Task: estimate the HSE06 result for V3Sb2S6 [P63/mcm].
Answer: largest magnitude of the magnetisation integrated over one V-centred atomic sphere 1.35 μ_B and largest magnitude of the magnetisation integrated over one S-centred atomic sphere 0.12 μ_B

Q: What does HSE06 give for alpha-CrPO4-type SrCo<sub>2</sub>Fe(PO<sub>4</sub>)<sub>3</sub>?
A: The largest magnitude of the magnetisation integrated over one Fe-centred atomic sphere is 4.08 μ_B and the largest magnitude of the magnetisation integrated over one Co-centred atomic sphere is 2.64 μ_B.

Task: estimate the HSE06 result for Fe23O25 [P-1].
Answer: largest magnitude of the magnetisation integrated over one Fe-centred atomic sphere 3.95 μ_B and largest magnitude of the magnetisation integrated over one O-centred atomic sphere 0.16 μ_B

Task: estimate the HSE06 result for O6 Sr2 Ta1 Ti1 [#2].
Answer: largest magnitude of the magnetisation integrated over one Ti-centred atomic sphere 0.66 μ_B